DFT results

Q: What does LDA give for In2Ca (P63/mmc, #194)?
A: The conventional cell volume is 150.0 Å³ and the number of atoms in the cell is 6.

Q: What does rVV10 give for Ge2F2IBr (Cc)?
A: The conventional cell volume (Z = 4) is 577.9 Å³.

Q: What does r²SCAN give for ScMnN2 (P4/nmm, #129)?
A: The conventional cell volume is 830.4 Å³ and the number of atoms in the cell is 80.

Task: estimate the LDA result for Ga (Cmcm, #63).
Answer: conventional cell volume 70.17 Å³ and number of atoms in the cell 4

Task: estimate the PBEsol result for PdCo (R-3m, #166).
Answer: conventional cell volume (hexagonal axes) 76.34 Å³ and number of formula units Z 3

Task: estimate the r²SCAN result for SnZn2Te3Se (Cm, #8).
Answer: conventional cell volume (Z = 2) 428.7 Å³ and volume per atom 30.62 Å³

Task: estimate the PET-MAD-S 1.6+D3(BJ) (machine-learned potential) result for LiKCsSb (P21/m, #11).
Answer: conventional cell volume 300.5 Å³, number of atoms in the cell 8 and volume per atom 37.56 Å³

Q: What does r²SCAN give for Hf8C5 (R-3m, #166)?
A: The conventional cell volume (hexagonal axes) is 594.4 Å³ and the number of formula units Z is 3.

Task: estimate the rev-vdW-DF2 result for MoGeSi (P4/nmm, #129).
Answer: conventional cell volume 86.22 Å³, number of atoms in the cell 6 and volume per atom 14.37 Å³

Task: estimate the HSE06 result for chalcopyrite CuInS2 (I-42d).
Answer: conventional cell volume (16 atoms) 344.8 Å³

Task: estimate the PBE+D3(BJ) result for NbSSe (P3m1, #156).
Answer: conventional cell volume 239.7 Å³ and number of atoms in the cell 12

Task: estimate the r²SCAN+rVV10 result for UPd2Cs2Te4 (C2/m, #12).
Answer: conventional cell volume (Z = 2) 587.2 Å³

Task: estimate the r²SCAN result for ZrSc2PbO6 (R32, #155).
Answer: conventional cell volume (hexagonal axes) 387.2 Å³, number of formula units Z 3 and volume per atom 12.91 Å³

Task: estimate the r²SCAN+rVV10 result for TiMoTaSe6 (P3m1).
Answer: conventional cell volume 193.1 Å³ and number of formula units Z 1

Task: estimate the r²SCAN result for W5Mo (C2/m).
Answer: conventional cell volume 190.4 Å³ and number of formula units Z 2

Q: What does r²SCAN give for LaNi4Cd (P63mc)?
A: The conventional cell volume is 182.5 Å³ and the number of formula units Z is 2.

Task: estimate the r²SCAN result for Sc5N4S (R-3m).
Answer: conventional cell volume (hexagonal axes) 375.3 Å³, number of atoms in the cell 30 and volume per atom 12.51 Å³

Task: estimate the r²SCAN result for MoTi4 (R-3m, #166).
Answer: conventional cell volume (hexagonal axes) 250.0 Å³ and number of formula units Z 3

Q: What does PBEsol give for ZnZr3 (Pmm2)?
A: The conventional cell volume (4 atoms) is 80.77 Å³ and the volume per atom is 20.19 Å³.

Q: What does LDA give for NbAsO5 (P4/nmm)?
A: The conventional cell volume (14 atoms) is 175.8 Å³.

Task: estimate the PBEsol result for NaSrBa2 (Pmmm, #47).
Answer: conventional cell volume (4 atoms) 207.4 Å³

Task: estimate the PET-MAD-S 1.6 (machine-learned potential) result for BiMg2 (Amm2, #38).
Answer: conventional cell volume (Z = 4) 307.0 Å³ and volume per atom 25.58 Å³

Task: estimate the r²SCAN result for Pd3NiCaO8 (R-3m, #166).
Answer: conventional cell volume (hexagonal axes) 521.0 Å³ and number of atoms in the cell 39

Task: estimate the PBE result for Ga4Hf (Im-3m, #229).
Answer: conventional cell volume 247.4 Å³ and number of formula units Z 2

Task: estimate the PBEsol result for Mg2Ca2Sr2Sb2AsP (Cm, #8).
Answer: conventional cell volume 555.1 Å³ and number of formula units Z 2

Q: What does r²SCAN give for NiLi5OF5 (P4/mmm, #123)?
A: The conventional cell volume is 99.48 Å³, the number of formula units Z is 1 and the volume per atom is 8.290 Å³.

Task: estimate the MACE-MPA-0 (machine-learned potential) result for FeLa3Sb (P4mm, #99).
Answer: conventional cell volume 144.3 Å³, number of formula units Z 1 and volume per atom 28.85 Å³

Task: estimate the PBEsol result for MnTi6Sb (Pm-3, #200).
Answer: conventional cell volume (Z = 1) 128.9 Å³

Task: estimate the PET-OMat-S (machine-learned potential) result for KAgBr2 (P-3m1).
Answer: conventional cell volume (4 atoms) 122.0 Å³

Task: estimate the r²SCAN+rVV10 result for Bi3In2Na3 (Cmcm, #63).
Answer: conventional cell volume (32 atoms) 998.4 Å³ and volume per atom 31.20 Å³

Task: estimate the PBEsol result for RbKAg2Te2 (P-3m1).
Answer: conventional cell volume 192.2 Å³, number of atoms in the cell 6 and volume per atom 32.03 Å³

Q: What does r²SCAN give for YAcAu2Si2 (P-3m1)?
A: The conventional cell volume (6 atoms) is 136.8 Å³ and the volume per atom is 22.80 Å³.